First-principles data

formula; symmetry; functional; remark; result; measured
KIn2NpI6; R3, no. 146; r2SCAN+U; -; "convex hull distance ΔE_hull 34 meV atom⁻¹; density 4.36 g/cm³"; -
CsSbClF3; I-42m, no. 121; r2SCAN meta-GGA; -; "convex hull distance ΔE_hull 0.0 meV atom⁻¹; atomization energy per atom 3.65 eV per atom; density 4.02 g/cm³; formation energy per atom including spin-orbit coupling -2.451 eV per atom"; density 3.98 g/cm³ (single crystal)
Ra2ThS4; Pbam; r2SCAN+rVV10; -; "convex hull distance ΔE_hull 13 meV atom⁻¹; atomization energy per atom 5.48 eV per atom; density 6.01 g/cm³; formation energy per atom including spin-orbit coupling -2.331 eV per atom"; -
Cs3Sm(PO4)2; P-3m1, no. 164; r2SCAN meta-GGA; 4f levels left out; "convex hull distance ΔE_hull 0.0 meV atom⁻¹; density 4.82 g/cm³"; -